Computed values

HSE06 + spin-orbit coupling gives the AlAs₀.₃₇₅Sb₀.₆₂₅/In₀.₁₈₇₅Al₀.₈₁₂₅As₀.₄₃₇₅Sb₀.₅₆₂₅ heterojunction, (001) orientation, at the in-plane lattice constant of In₀.₈₁₂₅Al₀.₁₈₇₅As a conduction band offset (second layer relative to the first layer) of 0.089 eV, a valence band offset (first layer relative to the second layer) of -0.031 eV, a calculated Eg(first layer) of 1.453 eV and a calculated Eg(second layer) of 1.512 eV.
HSE06 + spin-orbit coupling predicts that the Al₀.₃₁₂₅Ga₀.₆₈₇₅As₀.₅₆₂₅P₀.₄₃₇₅/In₀.₂₅Al₀.₇₅As₀.₃₁₂₅P₀.₆₈₇₅ heterojunction, (001) orientation, at the in-plane lattice constant of In₀.₂₅Al₀.₇₅P has a conduction band offset (second layer relative to the first layer) of -0.300 eV, a valence band offset (first layer relative to the second layer) of 0.294 eV, a calculated Eg(first layer) of 2.01 eV and a calculated Eg(second layer) of 2.00 eV.
HSE06 + spin-orbit coupling predicts that Al0.875Ga0.125As0.75P0.25/GaAs on GaAs(001) has a conduction band offset (second layer relative to the first layer) of -0.035 eV, a valence band offset (first layer relative to the second layer) of -0.592 eV, a calculated Eg(first layer) of 1.932 eV and a calculated Eg(second layer) of 1.304 eV.
HSE06 + spin-orbit coupling predicts that Al0.9375Ga0.0625As0.5P0.5/Al0.0625Ga0.9375P on GaP(001) has a conduction band offset (second layer relative to the first layer) of 0.494 eV, a valence band offset (first layer relative to the second layer) of -0.119 eV, a calculated Eg(first layer) of 1.850 eV and a calculated Eg(second layer) of 2.225 eV.
a dielectric-dependent hybrid + spin-orbit coupling predicts that the Ba₀.₅Pb₀.₅TiO₃/CaHf₀.₅Ti₀.₅O₃ heterojunction, (001) orientation, at the in-plane lattice constant of CaHf₀.₅Ti₀.₅O₃ (remark: this method failed a lab check: barrier for electrons) has a conduction band offset (second layer relative to the first layer) of 1.190 eV.
HSE06 + spin-orbit coupling gives the GaSb/InAs₀.₆₂₅Sb₀.₃₇₅ heterojunction, (001) orientation, at the in-plane lattice constant of GaSb (remark: a layer has next to no gap) a conduction band offset (second layer relative to the first layer) of -0.734 eV, a valence band offset (first layer relative to the second layer) of 0.167 eV, a calculated Eg(first layer) of 0.589 eV and a calculated Eg(second layer) of 0.022 eV.
a dielectric-dependent hybrid + spin-orbit coupling predicts that the SrSnO₃/KTa₀.₂₅Nb₀.₇₅O₃ heterojunction, (001) orientation, at the in-plane lattice constant of SrSnO₃ (remark: this method failed a lab check: barrier for electrons) has a conduction band offset (second layer relative to the first layer) of -0.667 eV.
HSE06 + spin-orbit coupling predicts that the In₀.₆₂₅Al₀.₂₅Ga₀.₁₂₅P/AlAs heterojunction, (001) orientation, at the in-plane lattice constant of GaAs has a conduction band offset (second layer relative to the first layer) of -0.127 eV, a valence band offset (first layer relative to the second layer) of -0.005 eV, a calculated Eg(first layer) of 2.103 eV and a calculated Eg(second layer) of 1.971 eV.
HSE06 + spin-orbit coupling gives the Ge/Al₀.₃₁₂₅Ga₀.₆₈₇₅As heterojunction, (110) orientation, at the in-plane lattice constant of GaAs (remark: this method failed a lab check: barrier for electrons) a conduction band offset (second layer relative to the first layer) of 0.217 eV.
HSE06 + spin-orbit coupling predicts that AlP0.6875Sb0.3125/Al0.6875Ga0.3125P0.625Sb0.375 on In0.625Al0.375P(001) has a conduction band offset (second layer relative to the first layer) of 0.190 eV, a valence band offset (first layer relative to the second layer) of -0.171 eV, a calculated Eg(first layer) of 1.413 eV and a calculated Eg(second layer) of 1.432 eV.
HSE06 + spin-orbit coupling gives the In₀.₁₈₇₅Ga₀.₈₁₂₅As/Al₀.₂₅Ga₀.₇₅As heterojunction, (001) orientation, at the in-plane lattice constant of In₀.₁₈₇₅Ga₀.₈₁₂₅As a conduction band offset (second layer relative to the first layer) of 0.348 eV, a valence band offset (first layer relative to the second layer) of 0.101 eV, a calculated Eg(first layer) of 0.981 eV and a calculated Eg(second layer) of 1.430 eV.
HSE06 + spin-orbit coupling gives the AlAs/InP heterojunction, (110) orientation, at the in-plane lattice constant of In₀.₅Al₀.₅P a conduction band offset (second layer relative to the first layer) of -0.264 eV, a valence band offset (first layer relative to the second layer) of -0.343 eV, a calculated Eg(first layer) of 1.99 eV and a calculated Eg(second layer) of 1.38 eV.
HSE06 + spin-orbit coupling predicts that the In₀.₁₂₅Ga₀.₈₇₅Sb/Al₀.₁₂₅Ga₀.₈₇₅Sb heterojunction, (001) orientation, at the in-plane lattice constant of GaSb has a conduction band offset (second layer relative to the first layer) of 0.156 eV, a valence band offset (first layer relative to the second layer) of 0.107 eV, a calculated Eg(first layer) of 0.453 eV and a calculated Eg(second layer) of 0.716 eV.
HSE06 + spin-orbit coupling gives the ZnO/Cd₀.₁₈₇₅Zn₀.₈₁₂₅O heterojunction, (101̄0) orientation, at the in-plane lattice constant of In₀.₃₁₂₅Ga₀.₆₈₇₅N a conduction band offset (second layer relative to the first layer) of -0.354 eV, a calculated Eg(first layer) of 2.35 eV and a calculated Eg(second layer) of 1.95 eV.
HSE06 + spin-orbit coupling predicts that AlAs0.5P0.5/ZnS on GaP0.9375Sb0.0625(110) (remark: this method failed a lab check: barrier for electrons) has a conduction band offset (second layer relative to the first layer) of 0.269 eV.
HSE06 + spin-orbit coupling predicts that the Al₀.₁₂₅Ga₀.₈₇₅As/AlAs₀.₈₇₅Sb₀.₁₂₅ heterojunction, (001) orientation, at the in-plane lattice constant of GaAs has a conduction band offset (second layer relative to the first layer) of -0.030 eV, a valence band offset (first layer relative to the second layer) of 0.215 eV, a calculated Eg(first layer) of 1.439 eV and a calculated Eg(second layer) of 1.624 eV.